Simulation summary

Q: What does PBEsol give for Sn2Bi2S5 (space group Cm)?
A: The B_0 is 40 GPa.